Simulation summary

Crystal & Space group & System & Method & Debye characteristic temperature from elastic data [K] \\
\hline
orthorhombic Pb2SnS3 & Immm & Imm2 starting structure & GGA-PBEsol & 246.9 \\